formula & symmetry & theory & computed electronic band gap [eV] \\
\hline
RbLi2ScSb2 & P-3m1, no. 164 & HSE06 & 0.96 \\